{"compound": "Al4Ni3Rh", "space_group": "P4/mmm, #123", "system": "platinum substituting for rhodium (PtRh), sublattice concentration 1/4", "method": "DFT (r2SCAN)", "cell parameter a [Å]": 2.897, "unit-cell edge length c [Å]": 11.62, "average distance from the impurity site to the 8 nearest atoms [Å]": 2.605, "change in average atomic volume [%]": 0.472}
{"compound": "Ta2ZrSiC4", "space_group": "P3m1, #156", "method": "DFT (r2SCAN)", "cell parameter a [Å]": 3.360, "unit-cell edge length c [Å]": 11.16}
{"compound": "selenium (Se)", "space_group": "R-3m, #166", "system": "P = 4 GPa", "method": "r²SCAN+D3(BJ)", "cell parameter a [Å]": 3.303, "unit-cell edge length c [Å]": 14.80, "density [g/cm³]": 5.628, "mean nearest-neighbor separation [Å]": 2.149, "minimum first-shell distance around Se [Å]": 2.149, "distance from selenium to the furthest atom in its first coordination sphere [Å]": 2.149, "observed": "Se (phase not stated) at ambient pressure: density = 4.79 g/cm³ (one of several solid forms)"}
{"compound": "antiperovskite InNi3N", "system": "scandium substituting for indium (ScIn), sublattice concentration 1/8", "method": "DFT (r2SCAN)", "cell parameter a [Å]": 3.837, "average distance from the impurity site to the 12 nearest atoms [Å]": 2.709, "change in average atomic volume [%]": -0.027}
{"compound": "Zn3Zr", "space_group": "Pm-3m, #221", "method": "DFT (r2SCAN)", "cell parameter a [Å]": 4.034, "density [g/cm³]": 7.270, "mean nearest-neighbor separation [Å]": 2.852}
{"compound": "CdHg3Zn3Te7", "space_group": "R3m", "method": "DFT (r2SCAN)", "cell parameter a [Å]": 4.502, "unit-cell edge length c [Å]": 77.63, "density [g/cm³]": 6.594, "mean nearest-neighbor separation [Å]": 2.728, "minimum first-shell distance around Cd [Å]": 2.805, "distance from cadmium to the furthest atom in its first coordination sphere [Å]": 2.820}
{"compound": "HgCd4Te5", "space_group": "I-4m2, #119", "method": "DFT (r2SCAN)", "cell parameter a [Å]": 4.648, "unit-cell edge length c [Å]": 32.70, "density [g/cm³]": 6.058, "mean nearest-neighbor separation [Å]": 2.840}
{"compound": "B2 TiNi", "space_group": "Pm-3m", "method": "rev-vdW-DF2", "cell parameter a [Å]": 2.988, "observed": "a = 3.015 Å (B2, 298 K)"}